First-principles data

1. Cu2InGaO4 (space group P-3m1): DFT-r2SCAN maximum phonon wavenumber 742 cm-1, first moment of the normalized phonon density of states 323 cm-1, Debye temperature θD from the average phonon frequency 620 K, largest phonon band gap 83 cm-1, zero-point vibrational energy 60.2 meV per atom, mass-specific isochoric heat capacity at 298 K 0.420 J/g·K